First-principles data

[PET-OMat-S (machine-learned potential)] Ru3Ti4 [R-3]: cell volume (hexagonal axes, Z = 6) = 625.1 Å³, volume per atom = 14.88 Å³
[GGA-PBEsol] Mo2TaW3B2P2 [Pm]: cell volume (Z = 1) = 128.4 Å³